Calculated properties

NbFeGe (P4/nmm); DFT-r2SCAN; abs. cross section per particle volume (small sphere in water, 400–700 nm) 13 μm²/μm³; abs. cross section per particle volume (small sphere in water, 700–1350 nm) 4.0 μm²/μm³
Fe3Pt4Si (I4/mmm); PET-OMat-S (machine-learned potential); modulus of rigidity (Hill average) 64.37 GPa; Hill-averaged Young's modulus 171.6 GPa; C11 222.3 GPa; C12 167.4 GPa; C13 125.9 GPa; C33 256.1 GPa
La2NpO6 (C2/m); r2SCAN+U; spin splitting between the valence band edges 0.56 eV; onset of opposite-spin states above the bottom of the conduction band 0.51 eV
film of hexagonal YB2 (10-10) on fcc Cu (111), lattice match 3; r2SCAN+rVV10; minimum distance across the interface d_min 1.91 Å; contact potential across the interface 0.0796 eV
PtZnIn, (110) surface slab, thickness ~11 Å, Ga replacing the outermost In atoms; HISS (remark: doubtful); average DOS within approximately ±0.2 eV of the Fermi level 0.378 states/eV per atom
LaPdBi (F-43m); DFT-r2SCAN; density 9.09 g/cm³; E_hull (compound itself excluded from the hull) -95 meV atom⁻¹; cohesive energy (E_coh) 4.54 eV atom⁻¹
AgGaGeTe4 (I-4); the RPA on the volume (on r2SCAN's orbitals); equilibrium volume V0 within the random phase approximation (RPA) 30.67 Å^3/atom
Ba8Rh2N (C2/m); r2SCAN+rVV10; DOS at the Fermi level 0.62 per eV per atom
ordered ScAs0.5Sb0.5 (R-3m); DFT-HSE06; average DOS within approximately ±0.2 eV of the Fermi level 0.117 states/eV per atom
Fe2NiB3 (R32); PET-OMat-S (machine-learned potential); minimum optical phonon frequency ω_min at the Γ point (imaginary modes negative) 209.3 cm-1
AgCd2InS4 (I-42m); DFT (LDA); volume per atom 24 Å^3/atom
BiMg2O2(AsO4) (Cmcm); DFT-HSE06; electronic part of the relative permittivity (εel) 3.31; real part of the refractive index 1.82; linear birefringence 0.130; below-bandgap Fresnel reflectance 0.084; αel 13.6 Å³ per formula unit
Sr2Zr7O16 (R-3), electrons; HSE06 + SOC; maximum PF/τ at 300 K 18 ×10¹⁰ W/(m K² s); maximum PF/τ at 600 K 27 ×10¹⁰ W/(m K² s); maximum PF/τ at 900 K 30 ×10¹⁰ W/(m K² s)
ordered Cs0.5Rb1.5PtBi2 (Amm2); DFT-r2SCAN; ΔEf -0.5 eV atom⁻¹
Sc3NiIn (P63/mmc); DFT-r2SCAN; mean atoms-in-molecules (AIM) basin volume for Sc 13.8 Å³; mean atoms-in-molecules (AIM) basin volume for Ni 22.2 Å³; mean atoms-in-molecules (AIM) basin volume for In 42.5 Å³
ordered Mg0.5Zn0.5O (I41/amd); Boltzmann equation in r2SCAN; proportion of κL due to wave-like phonon tunnelling at 300 K (Boltzmann equation, r2SCAN) 4.34 %; max/min LTC anisotropy at 300 K (DFT-r2SCAN + BTE) 1.06; 300 K lattice thermal conductivity (LTC) in the lowest-κ direction from r2SCAN Boltzmann transport calculations 14.20 W/(m K); mean ratio of phonon line width to phonon frequency at 300 K (DFT-BTE, r2SCAN) 2.71 %; lattice thermal conductivity (κxx + κyy + κzz)/3 at 300 K (r2SCAN, BTE) 14.72 W/(m K); r²SCAN κl,avg at T = 300 K and grain size d = 20 nm 3.8 W/(m K)
Sr2ZrSnO6 (Pm); DFT-HSE06; CBM effective mass 0.51 m0
AgAlP2S6 (Fdd2); DFT-r2SCAN; CBM effective mass 0.89 m0
YZrF7 (P21); DFT-r2SCAN; CBM effective mass 3.50 m0
ScAl2P6 (P6/mmm); DFT-PBEsol; ΔEf 0.0 eV atom⁻¹
C14H12CuN2O8S2 (P-1); r2SCAN+rVV10; saturation magnetic polarisation Js 0.031 T
C4Cl4S3 (P-1), under biaxial strain of -1.5% in the (001) plane; HSE06+D3; computed electronic band gap 3.2 eV
Lu2HfTi3Ga3N3 (Cm), (130) surface; DFT-r2SCAN; surface energy 1.7 J/m²
Bi2BeB2O7 (P-421m); r2SCAN+rVV10; shear modulus of elasticity 91 GPa; modulus of elasticity 232 GPa